Simulation summary

1. WC-type zirconium monosulfide [P-6m2], (10-10) plane strained biaxially by +1%: GFN1-xTB (tight binding) lowest zone-center optical phonon frequency (negative if imaginary) 164.8 cm-1
2. scandium oxide (Sc2O3), neutral oxygen-site vacancy (V(O)), bixbyite, neutral: CCSD(T) embedded in RPA+ (remark: this method missed its lab check) formation energy relative to ½ O2(g) 7.35 eV
3. CaCoCuGe2 [I-4m2]: r²SCAN zz component of the Ca electric-field-gradient tensor in its principal axis system -0.36 ×10²¹ V/m², EFG asymmetry parameter η at the Ca site 0.25, magnitude of e²qQ/h at the Ca site 0.359 MHz, highest NQR transition frequency for Ca 0.076 MHz, zz component of the Co electric-field-gradient tensor in its principal axis system -4.62 ×10²¹ V/m², EFG asymmetry parameter η at the Co site 0.12
4. C22H36CdN6O10S4 [P-1]: r2SCAN+rVV10 shifted to the HSE06 gap refractive index at 589 nm in a direction 27° from the a axis 1.71, real part of the refractive index at 589 nm with the electric field 47° off the b axis 1.79, refractive index n for 589 nm light polarised at 41° to the c axis 1.98
5. Zr2NiSi2 [Immm]: r²SCAN E_form -0.93 eV/atom
6. In2ZrBr4Cl2 [C2/m]: r2SCAN+rVV10 shifted to the HSE06 gap refractive index n (λ → ∞) 2.20, ε∞ 4.86, index of refraction n for 589 nm light 2.33, birefringence in the long-wavelength limit 0.067, birefringence value (Δn) at λ = 589 nm 0.100, Abbe number (νd) 11
7. NH4TlCl4 [I41/a]: r2SCAN+rVV10 mean Bader charge on thallium atoms 1.37 e, mean Bader charge on nitrogen atoms -1.14 e, mean Bader charge on hydrogen atoms 0.49 e, mean Bader charge on chlorine atoms -0.55 e
8. Cd5Se3Te2 [C2/m], at 1.5 GPa: mTASK electronic density of states near the Fermi level (within about 0.2 eV) 0.072 states/eV per atom
9. BaCa5As4 [C2/m]: r2SCAN+rVV10 (remark: has imaginary modes) frequency of the most unstable phonon mode -45 cm-1, max. phonon frequency 259 cm-1, highest zone-center longitudinal optical phonon frequency 259 cm-1
10. MoCoP2 [P63/mmc]: r²SCAN Co–P nearest-neighbor distance 2.25 Å, Mo–P nearest-neighbor distance 2.47 Å
11. RbScS2 [P63/mmc]: r2SCAN+rVV10 ω_max(Γ) without LO-TO splitting 374 cm-1, position of the strongest IR band 218 cm-1, fraction of the total IR intensity in the strongest line 85 %, integrated intensity of the strongest infrared band 1711 km/mol per formula unit, summed intensity of all IR-active modes per unit volume 21.04 km/mol per Å³
12. Ni4Cu3 [R3], lattice parameters set to Pt4Cu3 values: r²SCAN (remark: without LO-TO splitting) top zone-centre optical mode 154 cm-1
13. Y2IrSi [Amm2], under uniaxial strain of -1% in the [001] direction: PET-OMat-S (machine-learned potential) lowest zone-center optical phonon frequency (negative if imaginary) 93.76 cm-1
14. MoP(10-11) on a Cu2HgSiTe4(110) substrate: r2SCAN+rVV10 (remark: this method failed a lab check: work of separation) ideal work of separation 1.72 J/m²
15. FeGa6Si2 [P-62m]: r²SCAN maximum atomic magnetic moment μ_max 1.47 μB, spontaneous magnetization 0.00 T, absolute value of the spin polarization at EF 0.00 %, magnetic energy difference ΔE = E_other − EFM (lowest-energy other order) -26 meV per magnetic atom
16. CsNaGa2H8 [R-3]: r²SCAN EFG asymmetry parameter η at the Ga site 0.00, magnitude of e²qQ/h at the Ga site 3.70 MHz, highest NQR transition frequency for Ga 1.85 MHz
17. rhodium trifluoride (RhF3) [C2/c]: r²SCAN electron effective mass m* 0.88 m₀
18. MoSiO2 [P3m1]: r2SCAN+rVV10 mean atomic volume 11.5 Å3/atom
19. Sr2PtAg [Amm2]: r²SCAN zz component of the Ag electric-field-gradient tensor in its principal axis system 7.75 ×10²¹ V/m², EFG asymmetry parameter η at the Ag site 0.78
20. BaZnBe2(BO3)2F2 [P-3], 600 K: r²SCAN cubic anharmonicity of the forces at classical thermal amplitudes as a percentage of the harmonic term 19, percentage of the inverse lifetime of heat-carrying phonons due to four-phonon collisions 13, coherence contribution to lattice thermal conductivity in percent 21
21. In5P4Sb [Imm2], -1.2% biaxial strain in the (100) plane: GGA-PBEsol ΔE vs. the undeformed cell 2.833 meV atom⁻¹, avg. in-plane stress (+ = tension) -1.394 GPa
22. BaSr3O4 [Cmmm], strontium self-interstitial (Sr(i)), at the chemical potential limit most favorable to the defect: r2SCAN with HSE06 band edges (remark: further charges may be stable) formation energy E_f of the defect with charge +2 for a Fermi level at the top of the valence band -1.82 eV, formation energy E_f of the defect with charge +1 for a Fermi level at the top of the valence band 1.87 eV
23. TiNi7 [P4/mmm]: r²SCAN mass density 8.68 g/cm³, energy above the lowest-energy combination of other phases 51 meV atom⁻¹, energy of cohesion 4.84 eV/atom, density of states at the Fermi energy 1.20 per eV per atom
24. Lu4NO3 [Pm-3m]: HSE06 E_form -2.51 eV/atom
25. Na2CeInTe4 [P2/m]: r2SCAN+rVV10 magnitude of the Ce spin magnetic moment with spin-orbit coupling 0.84 μB
26. NaPbN [P-1]: r²SCAN mean atomic volume 22.3 Å3/atom
27. La2Co2SiGeP2 [P21/m], spins ferromagnetic: HISS theoretical band gap Eg 0.00 eV
28. SrLa2 [I4/mmm], (110) surface, 13.2 Å thick: r2SCAN+SOC work function Φ 2.65 eV
29. W2MoS6 [P3m1], temperature: 300, mass of: W, mass: 96.0: Boltzmann equation in r2SCAN+rVV10, with W's mass set to 96 share of κ_lat due to interband phonon tunnelling at 300 K (r2SCAN, Boltzmann equation, mass substitution on one element) 0.09 %, Γ_4ph/Γ_total of heat-carrying phonons at 300 K (r2SCAN, BTE, mass of one element changed) 1.9 %, mean free path above which phonons carry half of the heat at 300 K (Boltzmann transport equation, r²SCAN, altered mass for one element) 187.8 nm, a-axis lattice thermal conductivity κ_lat at 300 K with mass substitution on one element (r2SCAN, phonon BTE) 120.91 W/m·K, κL along b at 300 K (r2SCAN, phonon BTE, modified mass for one element) 120.91 W/m·K, lattice thermal conductivity along the c axis at 300 K (BTE, r2SCAN, one element's mass modified) 1.97 W/m·K
30. LaBeGa [P-6m2], (10-12) surface: r²SCAN specific surface energy 1.27 J/m²
31. CsVOBr3Cl [P1]: rVV10 lowest zone-center optical phonon frequency (negative if imaginary) 54.88 cm-1
32. Cs2Ba3Cu2Sb2S10 [C2/m], cesium-site vacancy (V(Cs)), at the chemical potential limit most favorable to the defect: r2SCAN+rVV10 with HSE06 band edges (remark: further charges may be stable) defect formation energy E^f for a mid-gap Fermi level 0.13 eV